Simulation summary

formula & symmetry & functional & volume [Å³/atom] \\
\hline
AlGaSnBi$_2$ & I$\bar{4}$m2 & AM05 & 25.8 \\
Ba$_2$O$_8$ReV & I$\bar{4}$ & DFT (r2SCAN) & 16.2 \\
Ge64O & P-43m & DFT (r2SCAN) & 22.6 \\
LaNiSi & I4$_1$md & r²SCAN+rVV10 & 20.2 \\